Calculated properties

monoclinic Cu2SiS3 in Cc by r²SCAN → C_V at 50 K 34.2 J/(mol K), C_V at 100 K 72.0 J/(mol K), C_V at 200 K 114.0 J/(mol K), C_V at 298 K 130.8 J/(mol K), C_V at 600 K 144.6 J/(mol K), C_V at 1000 K 147.6 J/(mol K)
CuBSe2 in Pna21 by r²SCAN → C_V at 50 K 20.8 J/(mol K), C_V at 100 K 48.4 J/(mol K), C_V at 200 K 74.0 J/(mol K), C_V at 298 K 84.8 J/(mol K), C_V at 600 K 95.2 J/(mol K), C_V at 1000 K 98.0 J/(mol K)
ZrNbGa in I4/mmm by r2SCAN+DMFT at 600 K with a fixed double counting → magnetic-ion share of the DMFT DOS at the gap edge where that share is smaller (0 if gapless or if a wide band sets the gap) 0.00 %, electronic heat capacity coefficient by DMFT 6.57 mJ/(mol K²)
CePa2Pu3P6 in C2/m by r²SCAN → energy above the hull (EAH) 2 meV per atom, cohesive energy per atom 5.46 eV atom⁻¹, N(E_F) 0.55 per eV per atom, γ_bare 15.5 mJ/(mol K²), calculated density 9.04 g/cc
Zr2CuIn in P4/mmm by r²SCAN → energy above the hull (EAH) 86 meV per atom, cohesive energy per atom 4.68 eV atom⁻¹, N(E_F) 0.58 per eV per atom, γ_bare 5.52 mJ/(mol K²), calculated density 7.69 g/cc
Ni6SnGe in P4/mmm by r²SCAN → energy above the hull (EAH) 9 meV per atom, cohesive energy per atom 4.56 eV atom⁻¹, N(E_F) 0.49 per eV per atom, γ_bare 9.20 mJ/(mol K²), calculated density 9.57 g/cc, SOC-corrected formation energy -0.180 eV atom⁻¹
Y4RhInGe4 in C2/m by r²SCAN → energy above the hull (EAH) 0.0 meV per atom, cohesive energy per atom 4.93 eV atom⁻¹, N(E_F) 0.30 per eV per atom, γ_bare 7.0 mJ/(mol K²), calculated density 6.68 g/cc
Sn2SeS3 in Cm by r2SCAN+rVV10 → vibrational entropy S_vib at T = 50 K 21.6 J/(mol K), vibrational entropy S_vib at T = 100 K 62.4 J/(mol K), vibrational entropy S_vib at T = 200 K 136.2 J/(mol K), vibrational entropy S_vib at T = 298 K 189.0 J/(mol K), vibrational entropy S_vib at T = 600 K 288.6 J/(mol K), vibrational entropy S_vib at T = 1000 K 364.2 J/(mol K)